## Y5RuSb2 (Pnma)
r2SCAN+rVV10 results
quadrupole coupling size (Sb): 53.4 MHz
highest NQR line (Sb): 14.1 MHz

## rock-salt gallium telluride (Fm-3m)
r2SCAN+rVV10 results
magnetic moment: 0.0 μB/atom

## Fm-3m SrSe(100) on a Cm B4C(010) substrate
r2SCAN+rVV10 results
shortest distance across: 2.12 Å

## Ti3Pt2In3 (P-62m)
r²SCAN results
sizes of spin moments (with spin-orbit coupling, Ti): 0.49 μB
net spin moment (with spin-orbit coupling): 0.48 μB per formula unit

## tellurium disulfide (P-3m1)
r2SCAN+rVV10 shifted to the HSE06 gap results
refractive index at 589 nm (across c): 5.56
refractive index at 589 nm (along c): 4.28

## RbAgScBr5 (C2/c)
r2SCAN+rVV10 shifted to the HSE06 gap results
onset of direct absorption at 1 per μm: 3.76 eV
calculated onset above band gap: 0.26 eV
onset of direct absorption at 10 per μm: 3.99 eV
direct absorption at 589 nm: 0.00 per μm
efficiency of an ideal solar cell 0.5 μm thick by direct absorption: 0.6 %

## YPS (Pnma), substitutional F on the S site, 4c site (0.01, 0.25, 0.32)
HSE results
transition level above valence band (+1/0): 0.89 eV
transition level below conduction band (+1/0): 0.01 eV

## Ba3LaRhO6 (R-3c)
r²SCAN results
quadrupole coupling size (La): 197 MHz
highest NQR line (La): 42.2 MHz
field gradient Vzz (Rh): 2.63 ×10²¹ V/m²
field gradient's asymmetry (Rh): 0.00
field gradient Vzz (O): 8.90 ×10²¹ V/m²
field gradient's asymmetry (O): 0.18

## CuSnOS (P4/nmm)
r2SCAN+rVV10 results
remark: has imaginary modes
most imaginary phonon frequency: -106 cm-1
highest phonon frequency: 652 cm-1

## Ru2Co3Si10 (R-3m), at 2.5 GPa
r²SCAN results
change in volume: -1.264 %

## Ba2ZnN2 (I4/mmm)
r²SCAN results
field gradient Vzz (Ba): 16.1 ×10²¹ V/m²
field gradient's asymmetry (Ba): 0.00
quadrupole coupling size (Ba): 92.0 MHz
highest NQR line (Ba): 46.0 MHz
field gradient Vzz (Zn): -20.5 ×10²¹ V/m²
field gradient's asymmetry (Zn): 0.00

## Ti2W (I4/mmm), (001) in-plane biaxial strain of +3%
SevenNet-0 (machine-learned potential) results
lowest optical phonon at the zone centre (negative if imaginary): 97.86 cm⁻¹

## InGa7Se6S2 (P3m1)
r2SCAN+D3(BJ) results
calculated band gap: 1.4 eV

## Fe3ZnAl4 (P4/mmm)
r²SCAN results
unscreened plasma energy of free electrons: 3.58 eV
least unscreened plasma energy over polarisations: 3.52 eV
lowest plasmon: 17.36 eV
sunlight absorbed by an opaque piece: 45 %
daylight through a 10 nm film: 19 %
width of hyperbolic range: 0.00 eV

## Sr8Ag (I4/mmm)
r²SCAN results
daylight through a 10 nm film: 62 %
width of hyperbolic range: 0.00 eV
mean interband ε2 from 800 to 2500 nm: 35

## β-Sn2P2O7 (P-1)
r²SCAN results
elastic constant (C11): 45.7 GPa
elastic constant (C12): 9.9 GPa
elastic constant (C13): 11.0 GPa
elastic constant (C22): 41.9 GPa
elastic constant (C23): 3.1 GPa
elastic constant (C33): 43.5 GPa

## AlGeTe (R-3m), scheme: MBD-FI, parts: layers
HSE06 without dispersion (on r2SCAN+rVV10's structures) results
exfoliation energy in HSE06 without a dispersion term: -0.6 meV/Å²

## 4H-SiC channel with an a-Y0.7Hf0.3O1.65 dielectric
r2SCAN with hybrid band edges results
remark: a learned potential made the glass
hole barrier: 2.538 eV

## RhPt3 (Pm-3m)
HISS results
volume: 15 Å³/atom

## 4Hb-tantalum diselenide (P63/mmc)
r2SCAN+rVV10 results
formation energy: -0.9 eV/atom

## Mg3CdTeS3 (R3m)
r²SCAN results
mean electronic relative permittivity: 4.548
long-wavelength refractive index (mean over directions): 2.132
birefringence (extraordinary less ordinary index): 0.025

## Y3Hg4Al2 (C2/m)
r²SCAN results
density of states within about 0.2 eV of the Fermi level: 0.501 states/eV per atom

## Sc3As2S (Immm)
r2SCAN+D3(BJ) results
density of states within about 0.2 eV of the Fermi level: 0.285 states/eV per atom

## Ba2BiO4 (P1), Ba vacancy, site 1a at 0 0 0, in the growth that favours it most
r2SCAN with HSE06 band edges results
remark: further charges may be stable
formation energy with Fermi level at valence band top (charge -2): 1.44 eV

## In2Te5 (C2/m), sheet, 3 layers
HSE06+D3 results
surface electron affinity: 3.8 eV

## La2Cu2O5 (Pbam), transition: Néel
HSE06 fit to orders results
mean-field Néel temperature by the fit to orders in HSE06: 475 K
Curie-Weiss temperature by the fit to orders in HSE06: -501 K
magnon bandwidth by the fit to orders in HSE06: 247 meV

## GaTiSe3 (Pnma)
r2SCAN+rVV10 results
band centre from the valence band top (filled shells, Se 4p): -3.38 eV

## Ge4SiO4Se6 (I-4)
r²SCAN results
density: 3.30 g/cm³
energy above competing phases: 54 meV/atom
cohesive energy: 4.22 eV/atom

## Na3Ni2GaO6 (C2/m)
r2SCAN+U shifted to the HSE06 gap results
refractive index at 589 nm (at 9° from c): 1.93
refractive index at 589 nm (nearly perpendicular to the bc plane): 2.28
refractive index at 589 nm (along b): 2.52

## BaIrF6 (R-3), (14-50) surface, ending in F (out of BaIrF2) over half a plane of F, half a plane of F, BaIrF (out of BaIrF2) and 2 F
r²SCAN results
surface energy: 0.3 J/m2

## La3Ni7Au2 (R-3m)
r²SCAN results
mean Bader basin volume (La): 19.9 Å³
mean Bader basin volume (Ni): 14.2 Å³
mean Bader basin volume (Au): 19.4 Å³

## Cu5O6 (C2/m)
r2SCAN+U+rVV10 results
calculated band gap: 0.0 eV